First-principles data

With r2SCAN+rVV10, we obtain for Nb3N2 (space group R-3c) a net magnetization of 0.00 μB per atom. Calculations on tetragonal CoMnV2 (space group P4/mmm, no. 123) with r2SCAN yield a net magnetization of 0.48 μB per atom. With HSE06+D3, we obtain for hexagonal Cl2CsI (space group P6_3/mmc, no. 194) a net magnetization of 0.00 μB per atom. With r2SCAN, we obtain for AgCd2BS4 (space group I-42m) a net magnetization of 0.00 μB per atom. Calculations on tetragonal CoCrNiO4 (space group P4_122, no. 91) with r2SCAN+U yield a net magnetization of 0.14 μB per atom. With r2SCAN, we obtain for tetragonal Cu3Zr2 (space group P4/nmm, no. 129) a net magnetization of 0.00 μB per atom. With r2SCAN+U, we obtain for monoclinic Cu2O3Pd (space group C2/c, no. 15) a net magnetization of 0.00 μB per atom. With HSE06, we obtain for tetragonal BiDy2O2 (space group I4/mmm, no. 139) (at a pressure of 10 GPa) a net magnetization of 2.04 μB per atom. Calculations on tetragonal HfMn2Ni9 (space group P4/mmm, no. 123) (-0.75% uniaxial deformation along [100]) with HSE06 yield a net magnetization of 1.04 μB per atom. With r2SCAN+U, we obtain for triclinic F14Fe7O2 (space group P-1, no. 2) a net magnetization of 0.52 μB per atom. With PBEsol, we obtain for tetragonal ScTi5W2Zn4 (space group I4/mmm, no. 139) a net magnetization of 0.03 μB per atom. Calculations on Y5As4S (space group Immm) with r2SCAN yield a net magnetization of 0.00 μB per atom. With r2SCAN+U, we obtain for triclinic Gd2O7V2 (space group P-1, no. 2) (remark: the magnetic order is undecided) a net magnetization of 0.82 μB per atom. With GAM, we obtain for Sc3Cu4 (space group I4/mmm) a net magnetization of 0.06 μB per atom. With r2SCAN, we obtain for triclinic Ni3Pd2Pt (space group P-1, no. 2) a net magnetization of 0.59 μB per atom. Calculations on LiBe2BO4 (space group Pmn21) with r2SCAN yield a net magnetization of 0.00 μB per atom. Calculations on U2PdGa3 (space group P63/mmc) with r2SCAN (remark: the magnetic order is undecided) yield a net magnetization of 0.00 μB per atom. Calculations on cubic MgNi7 (space group Fm-3m, no. 225) with TM yield a net magnetization of 0.41 μB per atom. Calculations on rhombohedral Co4Ga3Mn (space group R-3m, no. 166) ((0001) plane strained biaxially by -3.6%) with PBEsol+SOC yield a net magnetization of 0.56 μB per atom. With r2SCAN, we obtain for monoclinic N7Ti9 (space group C2/m, no. 12) a net magnetization of 0.00 μB per atom. Calculations on Cr2Ru3Ir3 (space group Pm) with r2SCAN yield a net magnetization of 0.20 μB per atom. With PBEsol+SOC, we obtain for NpRh2Si2 (space group I4/mmm) a net magnetization of 0.65 μB per atom. With optB88-vdW, we obtain for FeZn12 (space group Im-3) a net magnetization of 0.14 μB per atom. Calculations on a (1 0 0)-oriented tetragonal CoPd3 surface (space group I4/mmm, no. 139) (film thickness 7.6 Å) with LDA yield a net magnetization of 0.78 μB per atom. With r2SCAN+U, we obtain for tetragonal Mg14O16VZn (space group P4/mmm, no. 123) a net magnetization of 0.00 μB per atom. With r2SCAN, we obtain for orthorhombic AsFeGe2Ni2 (space group Pnma, no. 62) a net magnetization of 0.00 μB per atom. Calculations on CdAl3SnAs5 (space group P1) with r2SCAN yield a net magnetization of 0.00 μB per atom. Calculations on monoclinic Co5NiSe12 (space group C2/m, no. 12) with r2SCAN+rVV10 yield a net magnetization of 0.00 μB per atom. Calculations on tetragonal Nd2O6TiV (space group P4/mnc, no. 128) with r2SCAN (remark: 4f moments left out) yield a net magnetization of 0.00 μB per atom. Calculations on BaTe2 (space group I4/mmm) with PBEsol yield a net magnetization of 0.00 μB per atom. With r2SCAN+U, we obtain for monoclinic K3O8TiV2 (space group C2/m, no. 12) a net magnetization of 0.00 μB per atom. With r2SCAN, we obtain for La8Co2In (space group C2/m) a net magnetization of 0.00 μB per atom.